First-principles data

TPSS gives SrNi<sub>2</sub>As<sub>2</sub> (space group I4/mmm) a unit cell volume (10 atoms) of 180.0 Å³.
DFT (r2SCAN) predicts that HfTi<sub>2</sub>O<sub>6</sub> (space group P-31m) has a unit cell volume of 98.58 Å³ and a number of formula units Z of 1.
BEEF-vdW gives InGaP2 (space group Cmmm) a unit cell volume (48 atoms) of 1199 Å³.
PBEsol+D3 predicts that PbZn3Te2Se2 (space group Cmm2) has a unit cell volume (Z = 2) of 420.2 Å³.